Simulation summary

Formula; Symmetry; Theory; Remark; Result
Bi4 Cd2 Ge1 Si1; I4̄; HSE06; -; "volume of the unit cell (16 atoms) 545.9 Å³; volume per atom 34.12 Å³"
Bi1 K1 Na2; Fm3̄m; HSEsol; -; volume of the unit cell (16 atoms) 475.2 Å³
Br6 Hf1 Ru1; P3̄1m; rVV10; -; volume of the unit cell (8 atoms) 229.6 Å³
Ca1 K1 P1; P6̄2m; PBEsol; -; "volume of the unit cell 244.2 Å³; number of formula units Z 3"
Al1 O4 W1; I4₁/a; r2SCAN; -; volume of the unit cell (48 atoms) 487.0 Å³
CuIr; P4/mmm; PBEsol; -; "volume of the unit cell 25.78 Å³; number of formula units Z 1"
Ti2NbMo2; R-3m; r2SCAN; -; "volume of the unit cell (hexagonal axes, 15 atoms) 246.4 Å³; volume per atom 16.43 Å³"
Au6 Ba14 N3; P3m1; r2SCAN; -; "volume of the unit cell (Z = 1) 853.5 Å³; volume per atom 37.11 Å³"
O6 Rh1 Sr3 V1; R3̄c; PBE+U; -; "volume of the unit cell (hexagonal axes) 903.5 Å³; number of atoms in the cell 66"
C2 La6 Si1 Sn1; Fm3̄m; vdW-DF3-opt1; -; volume of the unit cell (40 atoms) 1079 Å³
Ca1 Cd3 Cl4 F4; Pm; rVV10; -; "volume of the unit cell 235.6 Å³; number of formula units Z 1"
In4 P6 S18; P2₁/c; BEEF-vdW; -; volume of the unit cell (56 atoms) 1394 Å³
Ge1 Mo1 Te6; C2/m; r2SCAN+rVV10; -; "volume of the unit cell 922.6 Å³; number of formula units Z 4"
Cd1 Hg1 Se2; P3m1; PBEsol; -; "volume of the unit cell 114.4 Å³; number of formula units Z 1; volume per atom 28.61 Å³"
Pd1 Se2 Zr6; P6̄2m; PBEsol; -; "volume of the unit cell 175.4 Å³; number of formula units Z 1"
Cs2HgTe; Fm-3m; r2SCAN; -; volume of the unit cell (16 atoms) 728.5 Å³
Ag5 Ni1 Pt4; Pmmm; r2SCAN+rVV10; doubtful; volume of the unit cell (Z = 1) 155.6 Å³
cubic HfO₂; Fm3̄m; SevenNet-0 (machine-learned potential); -; "volume of the unit cell 130.7 Å³; number of formula units Z 4"
Hf1 Si4 Zr7; Amm2; PBEsol; -; volume of the unit cell (24 atoms) 450.5 Å³
Nb3 O24 Sc11; P1; r2SCAN; -; "volume of the unit cell (Z = 1) 431.7 Å³; volume per atom 11.36 Å³"
In30 Mo1 O32 Sn1; P4mm; r2SCAN; -; volume of the unit cell (Z = 1) 1168 Å³
In1 N5 Sc4; C2/m; r2SCAN+rVV10; -; "volume of the unit cell 231.1 Å³; number of formula units Z 2; volume per atom 11.56 Å³"
As1 Ga1 In1 Sb1; P3m1; SevenNet-l3i5 (machine-learned potential); -; "volume of the unit cell 120.6 Å³; number of formula units Z 1"
K2Pt3Se4; Fmmm; BEEF-vdW; -; "volume of the unit cell 995.9 Å³; number of atoms in the cell 36; volume per atom 27.66 Å³"